Within DFT (PBE), trigonal Se [P3121, no. 152] is found to have an electron effective mass of 0.25 electron masses. Within DFT (r2SCAN), hcp Re [P63/mmc] (-1.2% biaxial strain in the (0001) plane) is found to have a density of states within about 0.2 eV of the Fermi level of 0.705 states/eV per atom, a mean Fermi velocity of 5.700 10⁵ m/s, an energy relative to the unstrained cell of 11.42 meV/atom and a mean in-plane stress, positive in tension of -10.70 GPa. Within r²SCAN+rVV10, ThZrN2 [R-3m, no. 166] is found to have a width of the clear window above the lowest plasmon of 0.00 eV, a width of the hyperbolic range of photon energy of 0.00 eV, a chroma C* of 49, a lightness L* of 90, a redness a* of -11 and a yellowness b* of 48. Within hybrid DFT (HSE06), stannite Cu2MgSnS4 is found to have a computed band gap of 1.5 eV. In the lab, Cu2MgSnS4 (I-42m) shows a band gap of 1.6 eV.